{"formula": "cubic perovskite CsHgF3", "sg": "Pm-3m, No. 221", "xc": "r2SCAN", "remark": "without LO-TO splitting", "highest-frequency Γ mode without LO–TO splitting [cm⁻¹]": 353}
{"formula": "NbV2C", "sg": "Cmcm, No. 63", "xc": "r2SCAN", "remark": "without LO-TO splitting", "highest-frequency Γ mode without LO–TO splitting [cm⁻¹]": 565}